- amorphous Ta87La7Hf6 oxide: r²SCAN+rVV10 (remark: a learned potential made the glass) Cahill-Pohl lower limit to the thermal conductivity at 300 K 0.74 W/m-K, high-temperature limit of the Cahill-Pohl minimum thermal conductivity 0.79 W/m-K, longitudinal speed of sound 3.84 km s⁻¹, shear-wave velocity V_S 2.14 km s⁻¹